r2SCAN gives ScNiSi3 (Cmmm) a volume of the unit cell (20 atoms) of 301.6 Å³.
PBEsol gives MgAg₂MnO₄ (No. 10) a cell volume V (8 atoms) of 93.07 Å³.
PBEsol predicts that PbCu2O2 (C2/c) has a cell volume of 291.6 Å³, a number of atoms in the cell of 20 and a volume per atom of 14.58 Å³.
r2SCAN predicts that Li₈PdO₆ (No. 148) has a volume of the conventional unit cell (hexagonal axes) of 373.0 Å³, a number of formula units Z of 3 and a volume per atom of 8.290 Å³.
vdW-DF3-opt2 predicts that B1 HfC has a unit cell volume (8 atoms) of 99.28 Å³.
r2SCAN predicts that YPtNi₃Pd (No. 74) has a volume of the conventional unit cell (Z = 4) of 361.6 Å³.
HSE06 predicts that Ti₄RuIrSi₄ (No. 12) has a conventional cell volume (Z = 2) of 290.7 Å³.
r²SCAN+D3(BJ) predicts that 1T-HfS2 (P-3m1) has a unit-cell volume (3 atoms) of 66.54 Å³ and a volume per atom of 22.18 Å³.